Calculated properties

At the DFT-r2SCAN level, Ca$_3$Rh$_2$Ga$_4$ (space group C2/m) shows a width of the hyperbolic frequency range of 0.00 eV and an average interband contribution to Im(ε) in the 800–2500 nm range of 35.